First-principles data

- NbTa11 in Cmmm: DFT-r2SCAN energy above the ground-state hull 8 meV per atom, cohesive energy 7.83 eV per atom, density of states at the Fermi level 1.25 per eV per atom, Sommerfeld constant without mass enhancement 35.4 mJ/(mol K²), ρ_calc 15.96 g/cm^3, spin-orbit-corrected formation energy per atom -0.002 eV per atom
- ZnAuCu6 in P-6m2: DFT-r2SCAN energy above the ground-state hull 21 meV per atom, cohesive energy 3.57 eV per atom, density of states at the Fermi level 0.29 per eV per atom, Sommerfeld constant without mass enhancement 5.52 mJ/(mol K²), ρ_calc 10.66 g/cm^3, spin-orbit-corrected formation energy per atom -0.048 eV per atom
- Hf2Te3S in C2/m: r²SCAN+rVV10 energy above the ground-state hull 24 meV per atom, cohesive energy 5.16 eV per atom, density of states at the Fermi level 0.08 per eV per atom, Sommerfeld constant without mass enhancement 1.14 mJ/(mol K²), ρ_calc 7.03 g/cm^3, spin-orbit-corrected formation energy per atom -1.159 eV per atom
- PuTcB2 in Pnma: DFT-r2SCAN energy above the ground-state hull 0.0 meV per atom, cohesive energy 5.96 eV per atom, density of states at the Fermi level 0.45 per eV per atom, Sommerfeld constant without mass enhancement 4.28 mJ/(mol K²), ρ_calc 11.93 g/cm^3, spin-orbit-corrected formation energy per atom -0.521 eV per atom